DFT results

## Cu3Pd3C2 (space group R32)
PET-OMat-S (machine-learned potential) results
cell volume (hexagonal axes, Z = 3): 302.7 Å³
volume per atom: 12.61 Å³

## Cu4PbGeS4Se2 (space group Cm, monoclinic)
r²SCAN results
volume of the conventional unit cell: 496.5 Å³
number of atoms in the cell: 24